First-principles data

| Crystal | Space group | Case | Method | Result |
|---|---|---|---|---|
| LiH3SO5 | Cc | - | a learned potential, harmonic, on a structure that the potential relaxed and DFT didn't | vibrational zero-point energy calculated with a machine learning force field 160.7 meV/atom; vibrational entropy at 298 K by a learned potential 138 J/(mol K) |
| orthorhombic Nb2KRbN4 | Pbca, No. 61 | - | a learned potential, harmonic, on a structure that the potential relaxed and DFT didn't | vibrational zero-point energy calculated with a machine learning force field 60.2 meV/atom; vibrational entropy at 298 K by a learned potential 204.0 J/(mol K) |
| KBSe2 | C2/c | element: K | a learned potential, harmonic, on a structure that the potential relaxed and DFT didn't | vibrational zero-point energy calculated with a machine learning force field 46.5 meV/atom; vibrational entropy at 298 K by a learned potential 118.8 J/(mol K); average vibrational frequency of K from a machine-learning potential 119 1/cm; 1D u_rms (K, 298 K, ML potential) 0.132 Å |